Simulation summary

compound & symmetry & system & method & remark & result \\
\hline
LiTlAl$_{2}$Br$_{8}$ & P$\bar{3}$, no. 147 & - & r2SCAN+rVV10 & - & max. NQR freq. (Al) 0.117 MHz \\
Ag5SiTe6 & C2/m & - & r2SCAN+rVV10 & - & Ag 4d projected DOS at the Fermi level (states/eV per Ag atom) 0.14; Si 3p projected DOS at the Fermi level (states/eV per Si atom) 0.10; Te 5s projected DOS at the Fermi level (states/eV per Te atom) 0.014; Te 5p projected DOS at the Fermi level (states/eV per Te atom) 0.64 \\
VTeF$_{2}$ & P2/c, no. 13 & - & r2SCAN+U+rVV10 & - & normalized volume derivative of the magnetic moment, (V/M)(dM/dV) 0.06; bulk modulus of elasticity 24.8 GPa \\
ordered GeTe$_{0.4}$S$_{1.6}$ & P$\bar{4}$, no. 81 & neutral germanium-site vacancy (V$_{\mathrm{Ge}}$), Ge-rich conditions & DFT-r2SCAN & - & formation energy 0.42 eV \\
Zr$_{7}$Pt$_{3}$ & P6$_{3}$mc, no. 186 & - & DFT-r2SCAN & - & ω$_{p}$ 1.45 eV; square root of the mean-square Fermi velocity 1.19 ×10⁵ m/s; figure of merit ρ$_{0λ}$ 31.4 ×10⁻¹⁶ Ω m²; minimum plasma frequency 1.37 eV; maximum Drude plasma frequency 1.59 eV; figure of merit ρλ along the optimal transport axis 28.1 ×10⁻¹⁶ Ω m² \\
NaCd$_{2}$Cl$_{5}$ & Cmcm, no. 63 & - & r2SCAN+rVV10 & - & E$_{hull}$ 60 meV atom⁻¹; atomization energy per atom 2.84 eV atom⁻¹; mass density 3.29 g/cc \\
rock-salt USb & - & - & DFT-PBEsol & - & net magnetic moment μ 1.31 μ_B/atom \\
Rb3K3PbBr8 & R-3m & - & r2SCAN+rVV10 & - & principal component of the electric field gradient at the rubidium site -1.87 ×10²¹ V/m²; Rb quadrupolar asymmetry parameter η$_{Q}$ 0.62; magnitude of e²qQ/h at the Rb site 6.03 MHz; max. NQR freq. (Rb) 3.20 MHz; principal component of the electric field gradient at the potassium site 0.59 ×10²¹ V/m²; K quadrupolar asymmetry parameter η$_{Q}$ 0.47 \\
Li$_{3}$RhH$_{4}$ & Cmcm, no. 63 & - & DFT-r2SCAN & - & F$_{vib}$(50 K) 126 meV atom⁻¹; F$_{vib}$(100 K) 125 meV atom⁻¹; F$_{vib}$(200 K) 119 meV atom⁻¹; F$_{vib}$(298 K) 107 meV atom⁻¹; F$_{vib}$(600 K) 45 meV atom⁻¹; F$_{vib}$(1000 K) -85 meV atom⁻¹ \\
Ca3Au2Ge3 & Cmcm & - & DFT-r2SCAN & - & D(E$_{F}$) 0.34 per eV per atom \\
Ni$_{5}$Pt$_{4}$Cu & C2/m, no. 12 & - & DFT-r2SCAN & - & Ni spin moment magnitude (with SOC) 0.90 μ_B; Pt spin moment magnitude (with SOC) 0.32 μ_B; net spin magnetisation including spin-orbit coupling 5.42 μB per formula unit \\
Y$_{3}$Zr$_{2}$Zn$_{3}$ & Immm, no. 71 & - & DFT-r2SCAN & - & ε′(633 nm) 2.7; imaginary part of the dielectric function at 633 nm 21 \\
La$_{3}$GaO$_{6}$ & Cmc2$_{1}$, no. 36 & zirconium substituting for lanthanum (Zr$_{\mathrm{La}}$), 4a (0, 0.11, 0), allowed μ$_{i}$ giving the lowest defect ΔH$_{f}$ & r2SCAN with HSE06 band edges & - & defect formation energy of the +1 charge state for E$_{F}$ at the valence band edge -2.10 eV; defect formation energy of the -1 charge state for E$_{F}$ at the valence band edge 6.21 eV \\
InGa$_{3}$P$_{2}$Sb$_{2}$ & C2, no. 5 & - & DFT-r2SCAN & - & minimum optical phonon frequency ω$_{min}$ at the Γ point (imaginary modes negative) 65.93 cm^-1 \\
FePd$_{2}$Ga & P4/mmm, no. 123 & - & DFT-HSE06 & - & net magnetic moment μ 0.88 μ_B/atom \\
cubic TiW(100) [bcc (100)] on trigonal HfS$_{2}$(0001) & - & - & r2SCAN+rVV10 & this method failed a lab check: work of separation & work of separation (WoS) 2.02 J m-2 \\
layered monoclinic GeS$_{2}$ & - & neutral sulfur-site vacancy (V$_{\mathrm{S}}$), 4e (0.33, 0.24, 0.86), S-rich environment & r2SCAN+rVV10 & - & unrelaxed formation energy E$_{f}$ 2.26 eV; change in total magnetization 0.0 μ_B \\
KNaMgH4 & Cmcm & - & DFT-r2SCAN & - & number of electrons in occupied 3p states per K atom 6.0; normalized first moment of the occupied K 3p projected density of states about the VBM -12.62 eV; number of electrons in occupied 1s states per H atom 1.6; normalized first moment of the occupied H 1s projected density of states about the VBM -1.44 eV \\
Ba$_{5}$AgZn$_{4}$ & P4/mmm, no. 123 & - & DFT-r2SCAN & - & bulk modulus B$_{0}$ 23 GPa \\
(011) MoCo$_{2}$B$_{4}$ surface & Immm, no. 71 & outermost layer B, subsurface B and Co & DFT-r2SCAN & - & scalar surface stress ½ Tr f (positive if tensile) 1.2 N/m \\
V$_{6}$Mo$_{3}$MnCr$_{2}$ & Cmmm, no. 65 & - & DFT-HSE06 & - & mean atomic volume 13.0 Å3/atom \\
romarchite (SnO) & - & - & r2SCAN + SOC & The undoped crystal's own electrons and holes change the coefficient by 10 μV/K or more up to 10²⁰ per cm³ at 300 K, up to 10²⁰ at 600 K and up to 10²⁰ at 900 K, and the second set's often at heavier doping and lower temperature too. Those values, of which some even have their sign reversed, hang on the gap, and on giving electrons and holes the same relaxation time. r2SCAN usually makes a gap too narrow. HSE06 gives these bands a gap of 0.27 eV & Seebeck coefficient S$_{a}$ of the undoped material at 300 K -148 uV/K; Seebeck coefficient S$_{a}$ of the undoped material at 600 K -121 uV/K; Seebeck coefficient S$_{a}$ of the undoped material at 900 K -109 uV/K; thermoelectric power of the undoped crystal parallel to the c axis at 300 K -6 uV/K; thermoelectric power of the undoped crystal parallel to the c axis at 600 K -6 uV/K; thermoelectric power of the undoped crystal parallel to the c axis at 900 K -7 uV/K \\
RbUO3 & Pm-3m & - & r2SCAN+U & - & number of electrons in occupied 2p states per O atom 4.7; normalized first moment of the occupied O 2p projected density of states about the VBM -2.58 eV \\
ZrPtZn$_{5}$ & P4/mmm, no. 123 & - & DFT-r2SCAN & - & L* value 76; colour parameter a* -3; color parameter b* 4; C*$_{ab}$ 5 \\